Computed values

With r2SCAN meta-GGA, we obtain for CaPtCd2 (Pnma, no. 62) an optical absorption per unit volume of a small spherical particle in water between 400 and 700 nm of 25 μm²/μm³ and an optical absorption per unit volume of a small spherical particle in water between 700 and 1350 nm of 4.9 μm²/μm³.

With HSE06 with spin–orbit coupling, we obtain for holes in Mg4Te3S (Pmm2) a thermopower at 600 K for a doping level of 1e+18 cm⁻³ of 602 uV/K, a thermopower at 600 K for a doping level of 1e+19 cm⁻³ of 404 uV/K, a thermopower at 600 K for a doping level of 1e+20 cm⁻³ of 206 uV/K and a thermopower at 600 K for a doping level of 1e+21 cm⁻³ of 54 uV/K.

With r2SCAN+DMFT at 600 K with a fixed double counting, we obtain for Sc2Co3Ru (R-3m, no. 166) (double counting: fixed, bands: r2scan, kelvin: 600) a minimum of the magnetic-ion character at the VBM and at the CBM (DMFT, 0 if gapless or if the gap is set by a wide band) of 0.00 %.

With r2SCAN meta-GGA, we obtain for MnFe4PSe4 (P2/c, no. 13) a maximum magnetic moment on an individual atom of 3.75 μ_B, a μ_0M_s of 0.00 T and an E(lowest non-FM order) − E(FM) of -360.7 meV per magnetic atom.